| Compound | Symmetry | System | Functional | Lattice thermal conductivity within one 100 nm grain (a) [W/(m K)] | Lattice thermal conductivity within one 100 nm grain (b) [W/(m K)] | Lattice thermal conductivity within one 100 nm grain (c) [W/(m K)] |
|---|---|---|---|---|---|---|
| Ba2HfO4 | I4/mmm | at 300 K | DFT-r2SCAN | 3.7 | 3.7 | 2.3 |
| NiAlCrO4 | P41 | at 300 K | r²SCAN+U | 6.3 | 6.3 | 6.8 |
| potassium tetratitanate | C2/m | at 600 K | DFT-r2SCAN | 0.91 | 2.6 | 1.7 |
| SnTeSe | C2/m | at 300 K | r²SCAN+rVV10 | 1.1 | 3.5 | 3.1 |
| Gd2GeCl2 | P-3m1 | at 300 K | r²SCAN+rVV10 | 5.5 | 5.5 | 0.58 |
| CuPdTeO6 | C2/c | at 600 K | DFT-r2SCAN | 4.5 | 4.8 | 2.4 |
| Na3ScBr6 | P-31c | at 300 K | r²SCAN+rVV10 | 0.43 | 0.43 | 0.55 |
| Sm3AgSiS7 | P63 | at 300 K | DFT-r2SCAN | 1.1 | 1.1 | 2.7 |
| Y3AgGeS7 | P63 | at 600 K | DFT-r2SCAN | 0.64 | 0.64 | 0.98 |
| Ti2TeSe6 | C2/m | at 300 K | r²SCAN+rVV10 | 1.5 | 3.0 | 1.3 |
| PbFCl-type HoSF | - | at 300 K | DFT-r2SCAN | 4.0 | 4.0 | 2.9 |
| magnesium metasilicate | Pbcn | at 300 K | DFT-r2SCAN | 2.8 | 3.0 | 7.1 |
| La2OSeF2 | P63/m | at 300 K | DFT-r2SCAN | 1.1 | 1.1 | 4.5 |
| Mn3Cr3O8 | C2/m | at 300 K | r²SCAN+U | 11 | 11 | 11 |
| MnHf(AsO4)2 | I-4m2 | at 600 K | r²SCAN+U | 2.8 | 2.8 | 3.4 |
| BaCa2As2 | P-3m1 | at 600 K | r²SCAN+rVV10 | 1.4 | 1.4 | 1.0 |